Calculated properties

Ti2W3Si4 (P21/c) by r2SCAN -> Bader partial charge averaged over Ti sites 1.36 e, Bader partial charge averaged over W sites 0.07 e, Bader partial charge averaged over Si sites -0.74 e
triclinic C₁₉H₂₀O₄ (P1) by r²SCAN+rVV10 -> Bader partial charge averaged over C sites 0.20 e, Bader partial charge averaged over H sites 0.05 e, Bader partial charge averaged over O sites -1.20 e
orthorhombic YAgSnS₃ (Pnma) by r2SCAN -> Bader partial charge averaged over Ag sites 0.35 e, Bader partial charge averaged over Y sites 2.02 e, Bader partial charge averaged over Sn sites 1.11 e, Bader partial charge averaged over S sites -1.16 e
tetragonal dipotassium hexabromoosmate (I4/mmm) by r²SCAN+rVV10 -> Bader partial charge averaged over K sites 0.88 e, Bader partial charge averaged over Os sites 1.13 e, Bader partial charge averaged over Br sites -0.48 e
In4SnS7 (Pc) by r²SCAN+rVV10 -> Bader partial charge averaged over In sites 1.32 e, Bader partial charge averaged over Sn sites 1.06 e, Bader partial charge averaged over S sites -0.90 e
tetragonal Ba₂Rh₃AuSn₄ (P-4m2) by r2SCAN -> Bader partial charge averaged over Ba sites 1.28 e, Bader partial charge averaged over Rh sites -0.91 e, Bader partial charge averaged over Au sites -0.88 e, Bader partial charge averaged over Sn sites 0.26 e
tetragonal Ta₃Mn₃N (I4₁md) by r2SCAN -> Bader partial charge averaged over Ta sites 0.91 e, Bader partial charge averaged over Mn sites -0.28 e, Bader partial charge averaged over N sites -1.88 e
orthorhombic Nb₃Ir₅ (Cmmm) by r2SCAN -> Bader partial charge averaged over Nb sites 1.41 e, Bader partial charge averaged over Ir sites -0.85 e
monoclinic ZrSn₂F₈ (C2/m) by r²SCAN+rVV10 -> Bader partial charge averaged over Zr sites 2.89 e, Bader partial charge averaged over Sn sites 1.64 e, Bader partial charge averaged over F sites -0.77 e
cubic MgRuRhSn (F-43m) by r2SCAN -> Bader partial charge averaged over Mg sites 1.61 e, Bader partial charge averaged over Ru sites -0.98 e, Bader partial charge averaged over Rh sites -1.10 e, Bader partial charge averaged over Sn sites 0.48 e
SrRh4Sb2 (P42/mnm) by r2SCAN -> Bader partial charge averaged over Sr sites 1.37 e, Bader partial charge averaged over Rh sites -0.41 e, Bader partial charge averaged over Sb sites 0.13 e
orthorhombic NiPt (Pmmm) by r2SCAN -> Bader partial charge averaged over Ni sites 0.34 e, Bader partial charge averaged over Pt sites -0.34 e
tetragonal Ni₇AsP₂ (I4/mmm) by r2SCAN -> Bader partial charge averaged over Ni sites 0.14 e, Bader partial charge averaged over As sites -0.25 e, Bader partial charge averaged over P sites -0.37 e
hexagonal PdAs (P6₃/mmc) by r2SCAN -> Bader partial charge averaged over Pd sites -0.06 e, Bader partial charge averaged over As sites 0.06 e
tetragonal Ag₂BeSnSe₄ (I-42m) by r²SCAN+rVV10 -> Bader partial charge averaged over Ag sites 0.33 e, Bader partial charge averaged over Be sites 1.63 e, Bader partial charge averaged over Sn sites 1.29 e, Bader partial charge averaged over Se sites -0.89 e
CsNbO(SO4)2 (Pnma) by r2SCAN -> Bader partial charge averaged over Cs sites 0.94 e, Bader partial charge averaged over Nb sites 2.85 e, Bader partial charge averaged over S sites 4.09 e, Bader partial charge averaged over O sites -1.33 e